DFT results

We ran r²SCAN+rVV10 on C$_{16}$H$_{12}$O in P-1, no. 2 and found that its nearest neighbours (C–H) is 1.08 Å, its nearest neighbours (C–C) is 1.34 Å and its nearest neighbours (C–O) is 1.36 Å.
When C$_3$H$_7$N$_5$O$_6$ in P-1, no. 2 is calculated with r²SCAN+rVV10, the nearest neighbours (H–O) is 0.97 Å, the nearest neighbours (H–N) is 1.01 Å, the nearest neighbours (C–O) is 1.22 Å, the nearest neighbours (O–N) is 1.24 Å and the nearest neighbours (C–N) is 1.30 Å.
We ran r²SCAN+U on BaNdCo$_2$O$_5$ in P4/mmm, no. 123 and found that its nearest neighbours (Co–O) is 1.96 Å, its nearest neighbours (Nd–O) is 2.47 Å and its nearest neighbours (Ba–O) is 2.78 Å.
We ran r²SCAN+rVV10 on Cs$_2$Rb$_2$KCuSb$_2$ in R-3m, no. 166 and found that its nearest neighbours (Cu–Sb) is 2.49 Å, its nearest neighbours (Rb–Sb) is 3.63 Å, its nearest neighbours (Cs–Cu) is 3.66 Å and its nearest neighbours (Rb–K) is 3.85 Å.
We ran r²SCAN on La$_8$AuGe$_5$ in I-4, no. 82 and found that its nearest neighbours (La–Ge) is 3.06 Å and its nearest neighbours (La–Au) is 3.08 Å.
When PtTeCl$_2$ in P2$_1$/m, no. 11 is calculated with r²SCAN+rVV10, the nearest neighbours (Pt–Cl) is 2.45 Å and the nearest neighbours (Te–Cl) is 2.49 Å.
When RbGdCuSe$_3$ in Cmcm, no. 63 is calculated with r²SCAN+rVV10, the nearest neighbours (Cu–Se) is 2.41 Å, the nearest neighbours (Gd–Se) is 2.84 Å and the nearest neighbours (Rb–Se) is 3.44 Å.
We ran r²SCAN+U+rVV10 on RbSnVCl$_6$ in P312, no. 149 and found that its nearest neighbours (V–Cl) is 2.40 Å, its nearest neighbours (Sn–Cl) is 2.81 Å and its nearest neighbours (Rb–Cl) is 3.22 Å.
When Cs2WBr4F2 in C2/m is calculated with r²SCAN+U+rVV10, the nearest neighbours (W–F) is 1.94 Å, the nearest neighbours (W–Br) is 2.57 Å and the nearest neighbours (Cs–F) is 3.02 Å.
When PdPt$_4$Sb$_2$ in P4/mmm, no. 123 is calculated with r²SCAN, the nearest neighbours (Pt–Sb) is 2.70 Å and the nearest neighbours (Pd–Sb) is 2.80 Å.
We ran r²SCAN on Sr2Pt4Si3Sb in P-4m2 and found that its nearest neighbours (Pt–Si) is 2.43 Å, its nearest neighbours (Pt–Sb) is 2.62 Å and its nearest neighbours (Sr–Pt) is 3.31 Å.
We ran r²SCAN+rVV10 on C15H9F3O2 in P21 and found that its nearest neighbours (C–H) is 1.08 Å, its nearest neighbours (C–O) is 1.22 Å, its nearest neighbours (C–F) is 1.34 Å and its nearest neighbours (C–C) is 1.38 Å.
We ran r²SCAN on Hf$_2$Cu$_2$Zn in P4/mbm, no. 127 and found that its nearest neighbours (Cu–Cu) is 2.46 Å, its nearest neighbours (Hf–Cu) is 2.63 Å and its nearest neighbours (Cu–Zn) is 2.69 Å.
We ran r²SCAN on Ag$_4$ZnIn in P4/mmm, no. 123 and found that its nearest neighbours (Ag–Zn) is 2.72 Å, its nearest neighbours (Ag–Ag) is 2.86 Å and its nearest neighbours (Ag–In) is 2.95 Å.
When LiAlP$_2$S$_6$ in C2/c, no. 15 is calculated with r²SCAN+rVV10, the nearest neighbours (P–S) is 2.02 Å, the nearest neighbours (Al–S) is 2.41 Å and the nearest neighbours (Li–S) is 2.61 Å.
When CaLaIr$_2$Ga in Imm2, no. 44 is calculated with r²SCAN, the nearest neighbours (Ir–Ga) is 2.55 Å, the nearest neighbours (La–Ir) is 3.02 Å and the nearest neighbours (Ca–Ir) is 3.06 Å.